DFT results

formula  space group  case  functional  remark  surface IP [eV]
(010) CuHgSCl surface  Pmma, #51  CuCl-terminated, with HgS beneath, from the bulk band edges  HSE06 hybrid DFT  -  6.54
(010) Pr(SO4)Cl surface  P2_1/c, #14  terminated by O (out of SO2), with Cl, SO (out of SO2), O, O, Pr, Pr, O, O and SO2 beneath, from the bulk band edges  HSE06 hybrid DFT  4f levels left out  9.52
lithium arsenide (Li3As)  P6_3/mmc, #194  (10-10) surface plane, terminated by a half-occupied layer of Li, with Li2As beneath, from the bulk band edges  r2SCAN meta-GGA  -  3.06
(102) MgCdZn2S4 surface  I-42m, #121  -  r2SCAN meta-GGA  -  6.42
(010) C12H16CuN4O4 surface  P2_1/c, #14  terminated by a half-occupied layer of H, with H, H, H, O, CO, C, C2H3, C, N, CuC2H2N2, N, C, C2H3, C, CO, O, H, H, H, 2 H and H beneath, from the bulk band edges  HSE06 hybrid DFT  -  6.07
(110) AgCd2GaS4 surface  I-42m, #121  S-terminated, with 2 Cd beneath, from the bulk band edges  r2SCAN meta-GGA  -  6.11
(001) BiTeS surface  C2/m, #12  d_slab = 5.6 Å  r2SCAN meta-GGA  -  4.49
CoAl2O4  Fd-3m  (100) surface, ending in half a plane of Co over 2 O, from the bulk band edges  r2SCAN+U  -  5.64
(010) Ba4Mn3O10 surface  Cmce, #64  BaO-terminated, with Mn beneath, from the bulk band edges  HSE06 hybrid DFT  -  4.62
(103) Ba3Fe2O6 surface  I4/mmm, #139  Ba-terminated, with O beneath, from the bulk band edges  HSE06 hybrid DFT  -  3.91
BeAlSiO4(OH)  P2_1/c, #14  (12-1) surface plane, terminated by Be (out of BeO3), with 2 O, BeH, 3 O (out of BeO3) and O beneath, from the bulk band edges  HSE06 hybrid DFT  -  8.70
La3Gd5O12  I212121  (101) surface, ending in LaO2 over Gd2O2, from the bulk band edges  r2SCAN meta-GGA  -  4.54